| Compound | Space group | System | Method | Sn IS vs. CaSnO3 or SnO2 [mm/s] | Nuclear quadrupole splitting of Sn [mm/s] | Electric field gradient Vzz at Sn [×10²¹ V/m²] |
|---|---|---|---|---|---|---|
| Sn3TeSe8 | #166 | Mössbauer hyperfine parameters of 119Sn | r2SCAN+rVV10 | 1.37 | 0.03 | -0.29 |